Computed values

Formula; Space group; Theory; Remark; Result
La4Ge2Sb; I-42d; r2SCAN; -; magnetic moment 0.6 μB/formula unit
LiRe2; P63/mmc; r2SCAN; -; net moment 0.00 μB/formula unit
Co3GaAl2In; C2/m; r2SCAN; another spin order may be lower; net magnetic moment 1.15 μB per formula unit
Mn2Cu2N; P4/mmm; optB86b-vdW; another spin order may be lower; magnetic moment per formula unit 6.74 μB